Calculated properties

Formula; Space group; Case; Functional; Remark; Result
KLaIn₂Cl₆; R3, No. 146; neutral vacant chlorine site (site 1 of 2), calculated in a cell of 30 atoms; DFT (LDA); -; "total spin moment per cell 1 μ_B; highest spin magnetic moment among all atomic sites 0.407 μ_B"
sodalite-type Sr₄Al₆O₁₂S; -; -; DFT-r2SCAN; -; "pressure coefficient of the band gap dE_g/dP 58.3 meV/GPa; calculated volume deformation potential of the band gap a_V -5.20 eV; calculated dE_g^dir/d ln V -5.21 eV; bulk modulus −V(∂P/∂V) 89.3 GPa"
Sr₂OPo; P4/nmm, No. 129; -; DFT-PBEsol; -; ε(0) 14.3
Sc₃Cu₇Zn₂; R3̄m, No. 166; -; DFT-r2SCAN; -; "reflectance at 450 nm 41 %; reflectance at 550 nm 60 %; reflectance at 633 nm 65 %; reflectance at 650 nm 67 %"
AgSb2F11; I4/mcm; -; DFT-r2SCAN; -; "elastic stiffness C11 57.4 GPa; elastic stiffness C12 33.3 GPa; elastic stiffness C13 14.3 GPa; elastic stiffness C33 42.4 GPa; elastic stiffness C44 1.2 GPa; elastic stiffness C66 23.6 GPa"
bismuth ferrite (BiFeO₃); Pm, No. 6; -; DFT-r2SCAN; -; mean Fe spin magnetic moment including the spin polarization it induces 4.77 μ_B
sulvanite-type copper niobium sulfide; -; -; r2SCAN+SOC; -; intrinsic thermopower at 900 K with a scattering rate proportional to the density of states 190 uV/K
MgAu₅Zn₄; P4/mmm, No. 123; -; DFT-r2SCAN; -; calculated band gap 0.00 eV
RuNi7; Fm-3m; -; LAK; doubtful: it includes the strain energy of another functional's geometry; formation energy from the elements 0.04 eV/atom
CsRa₂Co₂F₉; R3m, No. 160; -; r2SCAN+U shifted to the HSE06 gap; -; "ordinary index n_o at 589 nm (E ⊥ c) 1.61; refractive index at 589 nm for light polarized along c 1.60"
Gd2CoAl4Ge2; I4/mmm; -; DFT-r2SCAN; -; "Gd 5d partial density of states at the Fermi level per eV per Gd atom 0.45; Gd 4f partial density of states at the Fermi level per eV per Gd atom 0.022; Co 3d partial density of states at the Fermi level per eV per Co atom 0.29; Al 3p partial density of states at the Fermi level per eV per Al atom 0.093; Ge 4s partial density of states at the Fermi level per eV per Ge atom 0.005; Ge 4p partial density of states at the Fermi level per eV per Ge atom 0.12"
NbNi₄Al₅; P4/mmm, No. 123; -; DFT-r2SCAN; -; bulk modulus 171 GPa
Rh₂MnAl; Fm3̄m, No. 225; -; DFT-r2SCAN; -; "Rh 4d partial density of states at the Fermi level per eV per Rh atom 0.64; Mn 3d partial density of states at the Fermi level per eV per Mn atom 0.29; Al 3p partial density of states at the Fermi level per eV per Al atom 0.14"
Pa-3 ZnSe2(100) on Fm-3m LiH(100); -; -; r2SCAN+rVV10; -; "W_sep 0.296 J/m²; d_min (film–substrate) 2.69 angstrom; dipole-induced potential shift at the interface 0.0796 eV"
Cs₆OS₂; P2₁/c, No. 14; -; r2SCAN+rVV10 shifted to the HSE06 gap; -; "RI at 589 nm (vibration direction 10° from a) 2.10; refractive index n_b at 589 nm 2.11; n at 589 nm along the indicatrix axis 45° from the crystallographic c axis 2.12"
Ba2Mg3In5; P-4m2; (100) surface, ending in BaMg2In2 over BaMgIn3; DFT-r2SCAN; -; workfunction 3.50 eV